Computed values

With HSE06+SOC, we obtain for p-type transport in BiO$_{3}$Y in C2/m, #12 a S (600 K, doping 1e+18 cm⁻³) of 718 μV/K, a S (600 K, doping 1e+19 cm⁻³) of 520 μV/K, a S (600 K, doping 1e+20 cm⁻³) of 322 μV/K and a S (600 K, doping 1e+21 cm⁻³) of 129 μV/K.